## In<sub>7</sub>Pd<sub>3</sub> (Im-3m, cubic)
r2SCAN results
electron phonon coupling lambda: 0.26
three lowest branches share of lambda: 9 %
superconducting temperature: 0.00 K
superconducting temperature anisotropic: 0.00 K
Sommerfeld coefficient with phonon enhancement: 6.1 mJ/(K² mol of formula units)
states of both spins at Fermi level: 0.20 per eV per atom

## Ru<sub>2</sub>LaSrGe<sub>2</sub> (P4mm, tetragonal)
r2SCAN results
electron phonon coupling lambda: 0.40
three lowest branches share of lambda: 37 %
superconducting temperature: 0.22 K
superconducting temperature anisotropic: 0.27 K
superconducting temperature by McMillan's formula: 0.27 K
superconducting temperature by Allen and Dynes formula: 0.27 K

## InPdPt<sub>2</sub> (P4/mmm, tetragonal)
PBEsol with spin–orbit coupling results
electron phonon coupling lambda: 0.32
three lowest branches share of lambda: 46 %
superconducting temperature: 0.00 K
superconducting temperature anisotropic: 0.00 K
Sommerfeld coefficient with phonon enhancement: 9.7 mJ/(K² mol of formula units)
states of both spins at Fermi level: 0.78 per eV per atom

## InRhPr (P-62m, hexagonal)
r2SCAN results
electron phonon coupling lambda: 0.65
three lowest branches share of lambda: 28 %
superconducting temperature without 4f moments: 2.1 K
superconducting temperature anisotropic without 4f moments: 2.2 K
superconducting temperature by McMillan's formula without 4f moments: 2.3 K
superconducting temperature by Allen and Dynes formula without 4f moments: 2.4 K

## Pd<sub>2</sub>Ca<sub>2</sub>Ge (Fdd2, orthorhombic)
r2SCAN results
electron phonon coupling lambda: 0.21
three lowest branches share of lambda: 22 %
superconducting temperature: 0.00 K
superconducting temperature anisotropic: 0.00 K
Sommerfeld coefficient with phonon enhancement: 3.3 mJ/(K² mol of formula units)
states of both spins at Fermi level: 0.23 per eV per atom

## RhNbTa<sub>4</sub> (Cmmm, orthorhombic)
r2SCAN results
electron phonon coupling lambda: 0.27
three lowest branches share of lambda: 20 %
superconducting temperature: 0.00 K
superconducting temperature anisotropic: 0.00 K
Sommerfeld coefficient with phonon enhancement: 9.0 mJ/(K² mol of formula units)
states of both spins at Fermi level: 0.50 per eV per atom

## SrAu2Al5 (Immm)
r2SCAN results
electron phonon coupling lambda: 0.36
three lowest branches share of lambda: 22 %
superconducting temperature: 0.12 K
superconducting temperature anisotropic: 0.14 K
superconducting temperature by McMillan's formula: 0.15 K
superconducting temperature by Allen and Dynes formula: 0.15 K

## Ga<sub>2</sub>NiCa (Cmcm, orthorhombic)
r2SCAN results
electron phonon coupling lambda: 0.39
three lowest branches share of lambda: 31 %
superconducting temperature: 0.23 K
superconducting temperature anisotropic: 0.26 K
superconducting temperature by McMillan's formula: 0.27 K
superconducting temperature by Allen and Dynes formula: 0.27 K